formula & symmetry & theory & result \\
\hline
SnSiC & Imm2 & rMS-RPBEl & cell volume (Z = 4) 208.5 Å³ \\
K₂Cd₂O₃ & P2₁/c & PBE+D3(BJ) & unit cell volume 259.6 Å³; number of formula units Z 2 \\
Sr2PdPtO6 & P312 & SevenNet-0 (machine-learned potential) & conventional cell volume 159.3 Å³; number of atoms in the cell 10; volume per atom 15.93 Å³ \\
TcN₄Cl₂ & I4/mmm & r2SCAN+rVV10 & conventional cell volume (Z = 2) 230.7 Å³ \\
cubic Laves phase LaIr₂ & - & r2SCAN & cell volume V 457.0 Å³; number of atoms in the cell 24 \\
LiAg₇Al₈S₁₆ & I-4 & r2SCAN & unit cell volume (Z = 2) 1346 Å³ \\
Ag₂CdGeSe₃S & Cm & r2SCAN & unit cell volume (16 atoms) 408.0 Å³ \\
CuHg2InSe4 & Cm & r2SCAN+rVV10 & cell volume V 423.8 Å³; number of formula units Z 2 \\
WMoSe₄ & P-6m2 & rev-vdW-DF2 & unit cell volume 124.0 Å³; number of formula units Z 1; volume per atom 20.66 Å³ \\
Rb₄MgMoN₄ & I222 & r2SCAN & cell volume V 417.0 Å³; number of atoms in the cell 20 \\
SrCaMgAsSb & Cmc2₁ & LDA & unit cell volume (Z = 4) 553.6 Å³; volume per atom 27.68 Å³ \\
Cd3PClI2 & Pm & HSE06 & unit cell volume 243.7 Å³; number of atoms in the cell 7 \\
LuScSi₂O₇ & C2 & PBE & conventional cell volume 271.5 Å³; number of formula units Z 2 \\
strontium nickel niobate & P-3m1 & r2SCAN+U & unit cell volume (15 atoms) 191.5 Å³ \\
Ba₂Sr₂SeTe₃ & Cmmm & r2SCAN & volume of the unit cell 627.2 Å³; number of atoms in the cell 16 \\
MoNbCSn & P-3m1 & r2SCAN+SOC & conventional cell volume 122.4 Å³; number of atoms in the cell 8 \\
Cu₂InAlSe₃S & P1 & HSE06 & cell volume 180.0 Å³; number of formula units Z 1 \\
Cd4OTe3 & P3m1 & HSE06 & unit cell volume (8 atoms) 242.8 Å³ \\
IrP2 & Pa-3 & r2SCAN & volume of the unit cell 184.3 Å³; number of formula units Z 4 \\
BaPbRuGe₂ & I4mm & optB88-vdW & volume of the unit cell 248.8 Å³; number of formula units Z 2 \\
gallium monosulfide & R3m & r2SCAN+rVV10 & unit-cell volume (hexagonal axes, Z = 6) 257.9 Å³ \\
TiGeSe₄ & I4₁/a & PBEsol & cell volume (24 atoms) 503.1 Å³ \\
Sn₃MgO₄ & Amm2 & rVV10 & volume of the unit cell (16 atoms) 295.6 Å³; volume per atom 18.47 Å³ \\
Ruddlesden-Popper distrontium titanate & - & PBE & unit cell volume 195.5 Å³; number of formula units Z 2; volume per atom 13.96 Å³ \\